Within the study of adsorption in HSE06 (starting from r2SCAN's structures), the (100) surface plane of orthorhombic Hf₄Co₂In₅ (Pbam) is found to have an adsorption energy of O by HSE06 of -2.47 eV.